Computed values

According to GGA-PBEsol, rhombohedral Ca<sub>2</sub>PI (No. 166) has a unit cell volume (hexagonal axes) of 343.6 Å³ and a number of formula units Z of 3.
At the vdW-DF3-opt2 level, orthorhombic GaAl<sub>2</sub>As<sub>3</sub> (No. 21) shows a unit cell volume (Z = 4) of 557.6 Å³.
At the HSE12s level, orthorhombic Au<sub>2</sub>CdGeSe<sub>2</sub>Te<sub>2</sub> (No. 42) shows a volume of the unit cell of 920.8 Å³ and a number of formula units Z of 4.
According to r²SCAN, tetragonal Mg<sub>8</sub>Au (No. 139) has a cell volume V (Z = 2) of 375.8 Å³.
According to r²SCAN, AlB2-type niobium diboride has a volume of the unit cell of 27.69 Å³ and a number of atoms in the cell of 3.
According to r²SCAN, A15 Nb<sub>3</sub>Si has a volume of the unit cell (8 atoms) of 132.3 Å³.
At the SevenNet-0 (machine-learned potential) level, tetragonal Hf<sub>2</sub>Ag (No. 139) shows a unit-cell volume (6 atoms) of 124.9 Å³ and a volume per atom of 20.82 Å³.
At the WC level, RuMn (Pm-3m) shows a cell volume (2 atoms) of 25.94 Å³.
According to SevenNet-0 (machine-learned potential), orthorhombic TiNbMo (No. 74) has a unit cell volume of 217.9 Å³ and a number of formula units Z of 4.
According to r²SCAN+U, tetragonal BiCoSbO<sub>6</sub> (No. 102) has a cell volume of 216.4 Å³, a number of formula units Z of 2 and a volume per atom of 12.02 Å³.
According to MACE-MPA-0 (machine-learned potential), rhombohedral Re<sub>4</sub>S<sub>4</sub>Te<sub>3</sub>Se (No. 160) has a unit cell volume (hexagonal axes) of 767.7 Å³, a number of formula units Z of 3 and a volume per atom of 21.33 Å³.
At the HSE level, hexagonal TlCaBiF<sub>6</sub> (No. 174) shows a cell volume V (Z = 1) of 133.5 Å³.
According to r²SCAN, cubic perovskite BZO has a unit cell volume of 74.42 Å³ and a number of formula units Z of 1.
According to r²SCAN, monoclinic Fe<sub>2</sub>Co<sub>3</sub>Ni<sub>4</sub> (No. 12) has a unit cell volume of 196.6 Å³ and a number of formula units Z of 2.
At the r²SCAN level, hexagonal MnFe<sub>2</sub>As<sub>3</sub> (No. 193) shows a unit-cell volume (Z = 2) of 186.2 Å³.
According to GGA-PBEsol, Ga3AsSb2 (P3m1) has a unit cell volume of 159.6 Å³ and a number of formula units Z of 1.